First-principles data

ordered InAl0.5Ga0.5Se3 (space group R3m)
functional: r2SCAN+D4
CBM effective mass: 0.16 mₑ

cesium rubidium palladium iodide (CsRbPdI4) (space group Pmmm)
functional: r2SCAN+rVV10
CBM effective mass: 0.72 mₑ

intermetallic ZrAuIn (space group F-43m)
functional: DFT (r2SCAN)
CBM effective mass: 0.41 mₑ

terbium chromium nitride (Tb2CrN4) (space group P21/m)
functional: DFT (r2SCAN)
CBM effective mass: 1.60 mₑ

ordered Sn0.5Ge0.5Se (space group Pmn21), +1% uniaxial strain along [100], other dimensions held
functional: r2SCAN+rVV10
CBM effective mass: 0.32 mₑ

ordered YTlS0.5Se1.5 (space group P3m1)
functional: DFT-PBEsol
remark: doubtful
CBM effective mass: 0.41 mₑ

InGaAlAs3 (space group Pmm2)
functional: DFT-PBEsol
CBM effective mass: 0.04 mₑ

O2S (space group Aea2)
functional: PBEsol+D3
CBM effective mass: 1.74 mₑ

BeC4Mg3N8 (space group I222)
functional: DFT-PBEsol
CBM effective mass: 0.65 mₑ

C11H8ClN3O (space group P-1)
functional: r2SCAN+rVV10
CBM effective mass: 5.00 mₑ

Cl3GaH6N2 (space group C2/m)
functional: r2SCAN+rVV10
CBM effective mass: 0.47 mₑ

sodium zinc chloride (NaZnCl3) (space group C2/c)
functional: r2SCAN+rVV10
CBM effective mass: 0.47 mₑ

potassium mercury phosphide (K4HgP2) (space group R-3m), +1% biaxial strain in the (11-20) plane, other dimensions held
functional: DFT-PBEsol
CBM effective mass: 0.29 mₑ

ordered RbMg0.5Cd0.5As (space group P-4m2)
functional: BEEF-vdW
CBM effective mass: 0.08 mₑ

SrMn2Cl6 (space group P-31m)
functional: r2SCAN+U+rVV10
CBM effective mass: 4.60 mₑ

LiAlSiGeO6 (space group P2)
functional: DFT-PBEsol
CBM effective mass: 0.52 mₑ

lanthanum niobium tungsten oxide (La7Nb3W4O30) (space group P-1)
functional: DFT (r2SCAN)
CBM effective mass: 8.10 mₑ

Hf3SSe5 (space group R3)
functional: rVV10
CBM effective mass: 0.49 mₑ

rubidium niobium bromide (Rb2NbBr6) (space group I4/mmm)
functional: r2SCAN+rVV10
CBM effective mass: 1.50 mₑ

C4H8N10O2 (space group P-1)
functional: r2SCAN+rVV10
CBM effective mass: 7.00 mₑ

AuScO2 (space group R-3m)
functional: r2SCAN+D3(BJ)
remark: doubtful
CBM effective mass: 0.63 mₑ

ordered Mo0.75W0.25O3 (space group Cm), +1% biaxial strain in the (001) plane
functional: r2SCAN+rVV10
remark: doubtful
CBM effective mass: 1.05 mₑ

ordered SnS0.25Se0.5Te0.25 (space group R3m)
functional: DFT (r2SCAN)
remark: doubtful: the gap is so narrow that the bands may be inverted
CBM effective mass: 0.15 mₑ

Al6SSe3Te2 (space group P3m1), -2% biaxial strain in the (0001) plane
functional: r2SCAN+D3(BJ)
CBM effective mass: 0.46 mₑ